First-principles data

Na3CaCl3 (space group Pm-3m) was studied in r2SCAN+rVV10, where its unit cell volume (Z = 1) equals 185.4 Å³. Within DFT (r2SCAN), SnGa$_{2}$ZnP$_{4}$ (space group I$\bar{4}$) is found to have a unit cell volume (16 atoms) of 342.1 Å³.